Task: estimate the VASP (PBEsol with hybrid band edges) result for BAs, doped with 10^19.65 cm⁻³ Be, grown at 900 °C with anion share 0 and 10^−1 bar of hydrogen, annealed at 700 °C.
Answer: log10 hole carrier concentration (cm-3) 19.65, acceptor level EA 0.0474 eV, common logarithm of the compensating charge per cubic centimetre 13.08, log₁₀ of the solute saturation concentration in cm⁻³ 19.22 and solute supersaturation Δμ 0.207 eV